Computed values

Compound	Space group	Method	Unit cell volume (Z = 1) [Å³]
magnesium phosphide Mg₃P₂	P3̄m1	PET-OMat-S (machine-learned potential)	98.18